Simulation summary

compound  symmetry  system  functional  remark  result
MgLi₈  I4/mmm, #139  -  HSE06  -  density of states within about 0.2 eV of the Fermi level 0.391 states/eV per atom
Ca2PtAu  Fm-3m  -  HSE06  -  density of states within about 0.2 eV of the Fermi level 0.328 states/eV per atom; mean Fermi velocity 9.292 10⁵ m/s
Ti₄V  I4/m, #87  -  HSE06  -  density of states within about 0.2 eV of the Fermi level 1.013 states/eV per atom
V₂Sn(100) surface  I4/mmm, #139  6.5 Å thick layer  HSE06  doubtful  density of states within about 0.2 eV of the Fermi level 0.499 states/eV per atom
ScRuIn₅  P4/mmm, #123  -  WC  -  density of states within about 0.2 eV of the Fermi level 0.435 states/eV per atom
Cu₂IrZn  P4/mmm, #123  -  LDA  -  density of states within about 0.2 eV of the Fermi level 0.482 states/eV per atom; mean Fermi velocity 5.145 10⁵ m/s
La₂PtZn  Amm2, #38  -  r2SCAN  -  density of states within about 0.2 eV of the Fermi level 0.860 states/eV per atom; mean Fermi velocity 2.987 10⁵ m/s; Drude plasma energy (mean over directions) 3.183 eV; resistivity times mean free path, ρλ (mean over directions) 19.68 10⁻¹⁶ Ω m²
Cd4S3Se  I4/mmm  -1% uniaxial strain along [100]  LDA  -  density of states within about 0.2 eV of the Fermi level 0.205 states/eV per atom
HfFePd₆  P4/mmm, #123  biaxially strained by -0.8% in the (001) plane  r2SCAN+rVV10  -  density of states within about 0.2 eV of the Fermi level 0.364 states/eV per atom; spin polarisation near the Fermi level -15.51 %; largest spin moment on one atom 3.669 μB; orbital moment of the most magnetic element 0.051 μB; energy relative to the unstrained cell 1.522 meV/atom; mean in-plane stress, positive in tension -2.033 GPa
V₂Ru₃Zn  P4/mmm, #123  ε_[001] = -2.4%, uniaxial  BEEF-vdW  -  density of states within about 0.2 eV of the Fermi level 0.758 states/eV per atom
Ta4AuIn3  P4/mmm  -  vdW-DF2  -  density of states within about 0.2 eV of the Fermi level 0.641 states/eV per atom
Ti₂MoCr  Fm3̄m, #225  -  r2SCAN  not the ground state  density of states within about 0.2 eV of the Fermi level 0.851 states/eV per atom; mean Fermi velocity 3.291 10⁵ m/s; spin polarisation near the Fermi level -39.87 %; largest spin moment on one atom 3.183 μB